compound & symmetry & system & theory & surface electron affinity [eV] \\
\hline
Ca2MgO3 & P-3m1 & (11-20) surface, 4.9 Å film & DFT-LDA & 1.8 \\
MnSe & P63mc & (10-10) surface, ending in MnSe over MnSe, from the bulk band edges & r2SCAN meta-GGA & 3.8 \\